DFT results

crystal, space group, method, phonon entropy at 50 K [J/(mol K)], phonon entropy at 100 K [J/(mol K)], phonon entropy at 200 K [J/(mol K)], phonon entropy at 298 K [J/(mol K)], phonon entropy at 600 K [J/(mol K)], phonon entropy at 1000 K [J/(mol K)]
Ra3TiS5, I4/mcm, r2SCAN+rVV10, 60.3, 145.8, 266.4, 347.4, 497.7, 611.1
RhSiTe3, R-3, r2SCAN+rVV10, 23.0, 66.0, 131.5, 176.5, 260.0, 323.0
Nb3SiC, Cmcm, DFT-r2SCAN, 4.5, 24.5, 70.5, 108.5, 186.5, 248.0
Bi2ZnSnO6, P21/c, DFT-r2SCAN, 32, 86, 185, 262, 421, 544
Cs2Pd3Se4, Fmmm, r2SCAN+rVV10, 70.2, 163.8, 294.3, 378.9, 531.9, 646.2
Sr3CrN3, P63/m, DFT-r2SCAN, 17.5, 58.8, 133.0, 186.9, 296.1, 381.5
AgMgZn2Se4, I-42m, r2SCAN+rVV10, 53.6, 126.4, 236.8, 310.4, 445.6, 547.2
MgTiN2, Pnma, DFT-r2SCAN, 1.2, 8.0, 31.2, 55.6, 112.8, 160.4
Cr(BF4)2, C2/c, r2SCAN+U, 28, 75, 160, 227, 378, 507
Y2MnScS6, P21/c, DFT-r2SCAN, 23, 84, 203, 290, 456, 581
Cs3Nb2Br9, P63/mmc, r2SCAN+rVV10, 141, 305, 518, 652, 892, 1070
Ba7Br2Cl12, P-6, r2SCAN+rVV10, 151, 374, 687, 884, 1243, 1510
CuIn2AsS2, I-4m2, DFT-r2SCAN, 35.4, 84.6, 163.2, 217.2, 318.0, 393.6
ordered Na0.5Li0.5BNH5, P-1, DFT-r2SCAN, 7.2, 24.0, 58.4, 88.0, 160.0, 232.0
Sr2HoMoO6, P21/c, r2SCAN+U, 19, 68, 164, 240, 395, 518
Na5Dy4Si4O16F, I-4, DFT-r2SCAN, 39, 156, 402, 603, 1041, 1398